Calculated properties

Within r2SCAN, Ba2ScSnO6 in Fm-3m is found to have a Curie temperature of 130 K, a mean field temperature of 169 K, a Curie Weiss temperature of 169 K and a magnon bandwidth of 785 meV.
calcium zinc ruthenium oxide (Ca₂ZnRuO₆) in C2/m was studied in r2SCAN, where its Curie temperature equals 197 K, its mean field temperature equals 251 K, its Curie Weiss temperature equals 251 K and its magnon bandwidth equals 93 meV.